Within DFT (r2SCAN), Ba6Mg7 [R-3m] is found to have a G of 8.3 GPa, a modulus of elasticity of 21.4 GPa, a Poisson's ratio of 0.28, a crystal density of 3.25 g/cm3, an incompressibility K of 16.3 GPa and a universal anisotropy factor AU of 0.12.
Within DFT (r2SCAN), Mg3Nb6O11 [P-3m1] is found to have a conduction-band effective mass of 1.40 m_0.
La3Ge6N11 [P4bm] was studied in hybrid DFT (HSE06), where its calculated energy band gap equals 4.25 eV.
ζ-Mn2N [Pbcn] was studied in DFT (r2SCAN), where its calculated energy band gap equals 0.00 eV.
ordered Hf0.25Zr0.75O2 [P-1] (calculated at 600 K) was studied in DFT (r2SCAN), where its median mean free path Λ of thermal energy carriers equals 15 nm, its median heat-carrier speed equals 3.4 km s⁻¹ and its κ-weighted median phonon relaxation time equals 4.0 ps.
Y2VNi9 [P4/mmm] was studied in DFT (r2SCAN), where its average interband ε₂ between 800 and 2500 nm equals 38.
Within r2SCAN+rVV10, CeHBrCl [P-6m2] is found to have a shortest Ce–H distance of 2.31 angstrom, a shortest Ce–Cl distance of 2.90 angstrom and a shortest Ce–Br distance of 3.03 angstrom.
Ba4Nb3O10 [I4/mmm] was studied in DFT (r2SCAN), where its Ba RMS displacement per axis at 298 K equals 0.078 angstrom, its Nb RMS displacement per axis at 298 K equals 0.054 angstrom and its O RMS displacement per axis at 298 K equals 0.080 angstrom.
Within r2SCAN+rVV10, RbTlTe [Pnma] is found to have an average partial charge on rubidium by Bader partitioning of 0.78 e, an average partial charge on thallium by Bader partitioning of 0.25 e and an average partial charge on tellurium by Bader partitioning of -1.03 e.
A manganese dopant on a gallium site in GaSb was studied in r2SCAN+rVV10 with HSE06 band edges, where its unpaired electron number in the q = 0 state equals 4 and its unpaired electron number in the q = -1 state equals 5.
strontium selenide (100)/antimony telluride (0001) was studied in r2SCAN+rVV10, where its interface separation energy equals 0.318 J/m^2, its closest atomic contact across the interface equals 3.54 angstrom and its interface dipole equals -0.261 eV.
BaPdO3 [P63mc] was studied in r2SCAN+rVV10, where its conduction-band effective mass equals 1.29 m_0.
Within DFT (r2SCAN), the (100) surface of Zn8FeGa3O9N3 [P1] is found to have a surface energy γ of 1.11 J/m^2.
Within DFT (r2SCAN), ordered Si0.5Ge0.125Sn0.375 [Cm] is found to have a density of states N(E) averaged over approximately EF ± 0.2 eV of 0.014 states/eV per atom.
Within r2SCAN+U, CaVMoO6 [Cc] is found to have a mean combined spin moment of each V atom and the polarization it induces of 1 μ_B.
Within hybrid DFT (HSE06), RbScHf2O6 [P4/mmm] (using the RbAlHf2O6 cell parameters) is found to have a calculated energy band gap of 2.93 eV.
Within BEEF-vdW, W2IrRu [P4/mmm] (remark: without LO-TO splitting) is found to have a highest optical phonon frequency at Γ of 217 cm^-1.
Within DFT-PBEsol, NaAu3TiS4 [P-43m] is found to have a wavenumber of the lowest-lying optical phonon at the Brillouin zone centre (negative if imaginary) of 16.26 cm^-1 and an optical anisotropy Δn (ne − no) of 0.000.
MgTiPt [P-3m1] was studied in DFT (r2SCAN), where its optical dielectric constant (real part, 633 nm) equals -3.2 and its dielectric loss factor ε″ at 633 nm wavelength equals 24.
Ni3AuBi8 [R-3] was studied in WC, where its calculated energy band gap equals 0.00 eV.
Within r2SCAN+rVV10, MnCrS4 [P2/m] is found to have a monolayer total magnetic moment of 5.15 μB per formula unit, a layer thickness between outermost atomic planes of 2.74 angstrom, a layer-to-layer distance in the crystal of 5.63 angstrom and a shortest distance between atoms in adjacent layers of 3.52 angstrom.
CrTcO4Cl [P-1] was studied in r2SCAN+U, where its conduction-band effective mass at 3° to the b direction equals 6.3 m_0, its electron effective mass me* at 17° from a equals 11 m_0 and its electron effective mass in a direction tilted 11 degrees from the perpendicular to the ab plane equals 37 m_0.
Within r2SCAN+rVV10, La4PtSe2S [P2/m] is found to have a density of states at the Fermi level with spin-orbit coupling of 0.60 per eV per atom.
Electron transport in ordered GeSe0.25S0.75 [P-1] was studied in HSE06 + SOC, where its thermopower S with 1e+18 carriers/cm³ at room temperature equals -575 uV/K, its thermopower S with 1e+19 carriers/cm³ at room temperature equals -378 uV/K, its thermopower S with 1e+20 carriers/cm³ at room temperature equals -193 uV/K and its thermopower S with 1e+21 carriers/cm³ at room temperature equals -49 uV/K.
C15H14CoN2O4 [P-1] was studied in r2SCAN+rVV10, where its magnetic moment equals 0.00 μB/atom.
ordered Ta0.5Nb0.5PtAu4 [C2/m] was studied in PET-OMat-S (machine-learned potential), where its isotropic shear modulus μ (Hill approximation) equals 25.19 GPa, its E_Hill equals 71.86 GPa, its VRH Poisson's ratio equals 0.426, its isotropic aggregate VP equals 3.327 km s⁻¹, its polycrystalline transverse sound velocity equals 1.191 km s⁻¹ and its Debye temperature derived from elastic moduli equals 155.3 K.
RbTl2F8 [C2/m] was studied in DFT (r2SCAN), where its net spin moment with SOC equals 1.00 μB per formula unit.
Within DFT (r2SCAN), Y2TiPt9 [P4/mmm] is found to have an Y 4d PDOS at EF (states/eV/Y atom) of 0.14, a Ti 3d PDOS at EF (states/eV/Ti atom) of 0.30 and a Pt 5d PDOS at EF (states/eV/Pt atom) of 0.60.
Ga2RuO6 [P42/mnm] was studied in DFT (r2SCAN) (remark: the magnetic order is undecided), where its maximum local magnetic moment equals 1.08 μ_B, its saturation magnetization equals 0.25 T, its absolute value of the spin polarization at EF equals 81 % and its ferromagnetic stabilization energy relative to the lowest competing magnetic order equals 1 meV per magnetic atom.
The (10-11) surface of ZrTi2 [P6/mmm] was studied in r2SCAN+rVV10, where its surface energy γ equals 2.19 J/m^2.
Within r2SCAN+rVV10, HfTaSe4 [C2/m] is found to have a crystal density of 7.96 g/cm3, an energy relative to the most stable decomposition products of 44 meV/atom, a cohesive energy (E_coh) of 5.50 eV/atom and an electronic DOS g(EF) of 0.34 per eV per atom.
Within DFT (r2SCAN), Y2AuSn [P21/m] is found to have a zz component of the Sn electric-field-gradient tensor in its principal axis system of 2.73 ×10²¹ V/m² and a quadrupole asymmetry parameter for tin of 0.79.